Computed values

ZnGaAsS (R3m), As vacancy; r²SCAN with HSE06 band edges (remark: further charges may be stable); emission FWHM at 300 K for electron capture in charge state 0 0.33 eV
monoclinic dilithium naphthalenedicarboxylate (P2_1/c, #14), Cl incorporated on the O sublattice (Cl_O), 4e Wyckoff site, (x, y, z) = (0.08, 0.04, 0.69); r²SCAN+rVV10 with HSE06 band edges (remark: further charges may be stable); emission FWHM at 300 K for hole capture in charge state 0 0.53 eV
monoclinic strontium metavanadate (C2/m, #12), Cl incorporated on the O sublattice (Cl_O), lattice site 4i, frac. coords [0.32, 0, 0.85]; r²SCAN with HSE06 band edges (remark: further charges may be stable; The perfect crystal gains by a distortion that a defect or a carrier set off in another calculation, so it is probably unstable at 0 K, and these numbers are for the undistorted form); emission FWHM at 300 K for hole capture in charge state 0 0.56 eV
HfTiO4 (P-1), interstitial H; DD-RSH-CAM (remark: further charges may be stable); emission FWHM at 300 K for hole capture in charge state 0 0.71 eV
YAlTeO6 (P-31c), F on O's site; r²SCAN with HSE06 band edges (remark: further charges may be stable); emission FWHM at 300 K for hole capture in charge state -1 0.74 eV
cubic ordered GaSb0.25As0.75 (P-43m, #215), antisite As on the Ga sublattice (As_Ga); r²SCAN+rVV10 with HSE06 band edges (remark: further charges may be stable); emission FWHM at 300 K for hole capture in charge state 0 0.18 eV
orthorhombic magnesium diselenite (Pbcn, #60), N incorporated on the O sublattice (N_O), 4c lattice site at (0, 0.43, 0.25) in reduced coordinates; r²SCAN with HSE06 band edges; emission FWHM at 300 K for electron capture in charge state 0 0.54 eV
triclinic SrSb2F12 (P-1, #2), F-site vacancy (V_F), lattice site 2i, frac. coords [0.44, 0.79, 0.09]; r²SCAN+rVV10 with HSE06 band edges (remark: further charges may be stable); emission FWHM at 300 K for hole capture in charge state 0 0.80 eV
orthorhombic Pd3Ta2Se8 (Pbam, #55), Pd-site vacancy (V_Pd), crystallographic site 2a located at 0, 0, 0; r²SCAN with HSE06 band edges; emission FWHM at 300 K for electron capture in charge state +1 0.30 eV
Li2HfO3 (C2/c), Li on Hf's site; r²SCAN with HSE06 band edges; emission FWHM at 300 K for electron capture in charge state -2 0.78 eV
monoclinic Zn3SeS2 (Cc, #9), antisite Se on the Zn sublattice (Se_Zn), crystallographic site 4a located at 0.02, 0.41, 0.01; r²SCAN with HSE06 band edges; emission FWHM at 300 K for hole capture in charge state -1 0.53 eV
3C-silicon carbide (F-43m, #216), Sc incorporated on the Si sublattice (Sc_Si); DD-RSH-CAM (remark: further charges may be stable); emission FWHM at 300 K for electron capture in charge state 0 0.48 eV